Computed values

crystal; symmetry; case; functional; result
intermetallic Mg2YPd; Cmcm, #63; -; r2SCAN+SOC; electronic density of states near the Fermi level (within about 0.4 eV) 0.527 states/eV per atom
intermetallic Ca4Zn; I4/mmm, #139; -; BLYP; electronic density of states near the Fermi level (within about 0.4 eV) 1.070 states/eV per atom
MgHfPt14; P4/mmm; neutral Pt vacancy (site 5 of 5), 32-atom cell; BLYP; electronic density of states near the Fermi level (within about 0.4 eV) 1.033 states/eV per atom
ZrV4S5Se5; P3m1, #156; -; PBEsol+SOC; "electronic density of states near the Fermi level (within about 0.4 eV) 0.660 states/eV per atom; largest local magnetic moment (spin contribution) 1.097 μB; largest absolute orbital contribution to an atom's magnetic moment 0.013 μB"
intermetallic TaNbCo; P4/nbm, #125; 2 + 2 superlattice; hybrid DFT (HSE06); electronic density of states near the Fermi level (within about 0.4 eV) 0.662 states/eV per atom
Ta4AlC3; P63/mmc; Pb substituting for Al, 12.5% Pb; DFT (PBEsol); electronic density of states near the Fermi level (within about 0.4 eV) 0.318 states/eV per atom
CuAg2SbSe4; I-42m, #121; Mg substituting for Ag (Mg_Ag), 1 in 8; AM05; electronic density of states near the Fermi level (within about 0.4 eV) 0.347 states/eV per atom
intermetallic Ti2Mn; I4/mmm, #139; -; AM05; electronic density of states near the Fermi level (within about 0.4 eV) 1.387 states/eV per atom
RuCo2Ni2Si10 (ruthenium cobalt nickel silicide); R3m, #160; -; vdW-DF-C09; electronic density of states near the Fermi level (within about 0.4 eV) 0.275 states/eV per atom
Hf2Ti3Si4 (hafnium titanium silicide); P2_1/c, #14; Al substituting for Si (Al_Si) (next to 3 Hf, 1 Si and 5 Ti), 12.5% Al; AM05; electronic density of states near the Fermi level (within about 0.4 eV) 0.667 states/eV per atom
ScRh2NiB; P4/mmm; neutral Sc vacancy, 30-atom cell; DFT (PBEsol); electronic density of states near the Fermi level (within about 0.4 eV) 0.609 states/eV per atom
intermetallic Mg6ZnGa; Amm2, #38; neutral Mg vacancy defect (Vac_Mg) (site 2 of 4), 32-atom cell; DFT (r2SCAN); electronic density of states near the Fermi level (within about 0.4 eV) 0.327 states/eV per atom
corundum-type Ti2O3; -; -; BEEF-vdW; electronic density of states near the Fermi level (within about 0.4 eV) 0.662 states/eV per atom
intermetallic Mg4LaZn; Pmma, #51; neutral Mg vacancy defect (Vac_Mg) (next to 2 La, 8 Mg and 2 Zn), 24-atom cell; hybrid DFT (HSE06); electronic density of states near the Fermi level (within about 0.4 eV) 0.505 states/eV per atom
Ir2Cu2Pd; C2/m; -; LAK; electronic density of states near the Fermi level (within about 0.4 eV) 0.731 states/eV per atom
AlNiPtCo2Si; I2_12_12_1, #24; -0.5% biaxial strain in the (100) plane; DFT (PBEsol); "electronic density of states near the Fermi level (within about 0.4 eV) 0.988 states/eV per atom; strain energy 0.531 meV per atom; average in-plane stress (σxx + σyy)/2 (tensile > 0) -1.324 GPa"